DFT (r2SCAN) gives ordered In0.375Ga0.625As in R3m, rhombohedral (R3m order with 25% unlike pairs) an energy measured from that of the R3m ordering with an unlike-pair fraction of 38% of -0.541 meV per atom.